formula  symmetry  system  method  remark  total magnetic moment per atom [Bohr magnetons per atom]
ZrCo₃As₂ (zirconium cobalt arsenide)  #12  -  r²SCAN  -  0.14
NbVAu₁₀ intermetallic  #12  -  LDA  not the ground state  0.20
RbLi₂I₂Br  #44  -  r²SCAN+rVV10  -  0.00
AuCr(SO₄)₂  #12  -  r²SCAN+U  -  0.00
Sr2YCu2NiO7  Ima2  -  r²SCAN+U  -  0.00
SmVSb₃ (samarium vanadium antimonide)  #57  -  PBEsol  4f moments left out  0.00
ordered Ga₀.₂Al₀.₈  #166  -  revTPSS  -  0.00
BaNi₂Pb₂O₇ (barium nickel lead oxide)  #139  lattice fixed to that of BaNi₂Sn₂O₇  HISS  -  0.33
Ba3SiO5  I4/mcm  -  r²SCAN+rVV10  -  0.00
VFe₃Ir₁₂ intermetallic  #123  -  r²SCAN  -  0.00
Co₃Se₄ (cobalt selenide)  #162  -  r²SCAN  -  0.14
Mn₂Ni₃Cu intermetallic  #123  -  PBEsol  -  0.00
V₉W₄ intermetallic  #166  -  HSE06  -  0.11
Tl₃NpS₃ (thallium neptunium sulfide)  #11  -  r²SCAN+rVV10  -  0.00
OsAsS  P21  -  r²SCAN+rVV10  -  0.00
BaEu₂Si₃O₁₀  #11  -  r²SCAN  -  0.75